Calculated properties

Q: What does r2SCAN+SOC give for electrons in MgS (R3m)?
A: The Seebeck coefficient at 600 K (doping 1e+18 per cm³) is -413 μV/K, the Seebeck coefficient at 600 K (doping 1e+19 per cm³) is -221 μV/K and the Seebeck coefficient at 600 K (doping 1e+20 per cm³) is -83 μV/K.

Q: What does HSE06+SOC give for p-type transport in CaZrSi₂O₇ (No. 5)?
A: The Seebeck coefficient at 600 K (doping 1e+18 per cm³) is 792 μV/K, the Seebeck coefficient at 600 K (doping 1e+19 per cm³) is 594 μV/K, the Seebeck coefficient at 600 K (doping 1e+20 per cm³) is 396 μV/K and the Seebeck coefficient at 600 K (doping 1e+21 per cm³) is 202 μV/K.

Q: What does HSE06+SOC give for conduction electrons in BaPtO₂ (No. 63)?
A: The Seebeck coefficient at 600 K (doping 1e+18 per cm³) is -528 μV/K, the Seebeck coefficient at 600 K (doping 1e+19 per cm³) is -331 μV/K, the Seebeck coefficient at 600 K (doping 1e+20 per cm³) is -149 μV/K and the Seebeck coefficient at 600 K (doping 1e+21 per cm³) is -45 μV/K.

Q: What does r2SCAN+SOC give for p-type transport in SrCuScSe₂S (No. 63) (remark: The undoped crystal's own electrons and holes change the coefficient by 10 μV/K or more up to 10¹⁸ per cm³ at 900 K, and the second set's often at heavier doping and lower temperature too. Those values hang on the gap, and on giving electrons and holes the same relaxation time. r2SCAN usually makes a gap too narrow. HSE06 gives these bands a gap of 1.57 eV)?
A: The Seebeck coefficient at 600 K (doping 1e+18 per cm³) is 568 μV/K, the Seebeck coefficient at 600 K (doping 1e+19 per cm³) is 372 μV/K, the Seebeck coefficient at 600 K (doping 1e+20 per cm³) is 199 μV/K and the Seebeck coefficient at 600 K (doping 1e+21 per cm³) is 94 μV/K.

Task: estimate the r2SCAN+SOC result for electrons in AgBiS2 (R-3m) (remark: The undoped crystal's own electrons and holes change the coefficient by 10 μV/K or more up to 10¹⁹ per cm³ at 600 K and up to 10²⁰ at 900 K, and the second set's often at heavier doping and lower temperature too. Those values, of which some even have their sign reversed, hang on the gap, and on giving electrons and holes the same relaxation time. r2SCAN usually makes a gap too narrow. HSE06 gives these bands a gap of 0.67 eV).
Answer: Seebeck coefficient at 600 K (doping 1e+18 per cm³) 4 μV/K, Seebeck coefficient at 600 K (doping 1e+19 per cm³) -278 μV/K, Seebeck coefficient at 600 K (doping 1e+20 per cm³) -147 μV/K and Seebeck coefficient at 600 K (doping 1e+21 per cm³) -63 μV/K

Task: estimate the HSE06+SOC result for conduction electrons in Ba₃CrN₃ (No. 176).
Answer: Seebeck coefficient at 600 K (doping 1e+18 per cm³) -16 μV/K, Seebeck coefficient at 600 K (doping 1e+19 per cm³) -16 μV/K, Seebeck coefficient at 600 K (doping 1e+20 per cm³) -17 μV/K and Seebeck coefficient at 600 K (doping 1e+21 per cm³) 3 μV/K

Task: estimate the HSE06+SOC result for p-type transport in CaGe₃S₄ (No. 63).
Answer: Seebeck coefficient at 600 K (doping 1e+18 per cm³) 405 μV/K, Seebeck coefficient at 600 K (doping 1e+19 per cm³) 213 μV/K and Seebeck coefficient at 600 K (doping 1e+20 per cm³) 72 μV/K

Q: What does HSE06+SOC give for holes in BaSn2S3 (P21/m)?
A: The Seebeck coefficient at 600 K (doping 1e+18 per cm³) is 547 μV/K, the Seebeck coefficient at 600 K (doping 1e+19 per cm³) is 350 μV/K and the Seebeck coefficient at 600 K (doping 1e+20 per cm³) is 163 μV/K.

Task: estimate the r2SCAN+SOC result for p-type transport in Cd₂Ru(CN)₆ (No. 162).
Answer: Seebeck coefficient at 600 K (doping 1e+18 per cm³) 742 μV/K, Seebeck coefficient at 600 K (doping 1e+19 per cm³) 544 μV/K, Seebeck coefficient at 600 K (doping 1e+20 per cm³) 349 μV/K and Seebeck coefficient at 600 K (doping 1e+21 per cm³) 173 μV/K

Q: What does HSE06+SOC give for p-type transport in BaNb₄O₁₁ (No. 182)?
A: The Seebeck coefficient at 600 K (doping 1e+18 per cm³) is 786 μV/K, the Seebeck coefficient at 600 K (doping 1e+19 per cm³) is 588 μV/K, the Seebeck coefficient at 600 K (doping 1e+20 per cm³) is 391 μV/K and the Seebeck coefficient at 600 K (doping 1e+21 per cm³) is 202 μV/K.

Q: What does r2SCAN+SOC give for conduction electrons in CaBi₂SnO₆ (No. 146)?
A: The Seebeck coefficient at 600 K (doping 1e+18 per cm³) is -692 μV/K, the Seebeck coefficient at 600 K (doping 1e+19 per cm³) is -494 μV/K, the Seebeck coefficient at 600 K (doping 1e+20 per cm³) is -297 μV/K and the Seebeck coefficient at 600 K (doping 1e+21 per cm³) is -115 μV/K.

Task: estimate the r2SCAN+SOC result for p-type transport in RbSb₂Se₄ (No. 2) (remark: The undoped crystal's own electrons and holes change the coefficient by 10 μV/K or more up to 10¹⁸ per cm³ at 900 K, and the second set's often at heavier doping and lower temperature too. Those values hang on the gap, and on giving electrons and holes the same relaxation time. r2SCAN usually makes a gap too narrow. HSE06 gives these bands a gap of 1.56 eV).
Answer: Seebeck coefficient at 600 K (doping 1e+18 per cm³) 618 μV/K, Seebeck coefficient at 600 K (doping 1e+19 per cm³) 420 μV/K, Seebeck coefficient at 600 K (doping 1e+20 per cm³) 226 μV/K and Seebeck coefficient at 600 K (doping 1e+21 per cm³) 70 μV/K

Task: estimate the HSE06+SOC result for electrons in BaSi2O5 (Pnma).
Answer: Seebeck coefficient at 600 K (doping 1e+18 per cm³) -485 μV/K, Seebeck coefficient at 600 K (doping 1e+19 per cm³) -289 μV/K and Seebeck coefficient at 600 K (doping 1e+20 per cm³) -120 μV/K

Task: estimate the HSE06+SOC result for p-type transport in Cu₂GaAlTe₄ (No. 121).
Answer: Seebeck coefficient at 600 K (doping 1e+18 per cm³) 535 μV/K, Seebeck coefficient at 600 K (doping 1e+19 per cm³) 340 μV/K, Seebeck coefficient at 600 K (doping 1e+20 per cm³) 164 μV/K and Seebeck coefficient at 600 K (doping 1e+21 per cm³) 62 μV/K

Task: estimate the r2SCAN+SOC result for conduction electrons in NASICON-type SrZr₄(PO₄)₆ (remark: The electrons are so heavy that they may hop rather than move in bands, which the calculation assumes).
Answer: Seebeck coefficient at 600 K (doping 1e+18 per cm³) -772 μV/K, Seebeck coefficient at 600 K (doping 1e+19 per cm³) -573 μV/K, Seebeck coefficient at 600 K (doping 1e+20 per cm³) -374 μV/K and Seebeck coefficient at 600 K (doping 1e+21 per cm³) -174 μV/K

Q: What does r2SCAN+SOC give for p-type transport in YTa₃O₉ (No. 11)?
A: The Seebeck coefficient at 600 K (doping 1e+18 per cm³) is 810 μV/K, the Seebeck coefficient at 600 K (doping 1e+19 per cm³) is 612 μV/K, the Seebeck coefficient at 600 K (doping 1e+20 per cm³) is 414 μV/K and the Seebeck coefficient at 600 K (doping 1e+21 per cm³) is 217 μV/K.